At the r²SCAN with spin–orbit coupling level, CoRhPt2 in Cmmm, no. 65 shows an orbital moments (spins along b, Co) of 0.099 μB and an orbital moments (spins along a, Pt) of 0.049 μB.
According to r²SCAN with spin–orbit coupling, Mn4Co7As6 in Im-3m has an orbital moments (spins along a, Mn) of 0.010 μB and an orbital moments (spins along a, As) of 0.002 μB.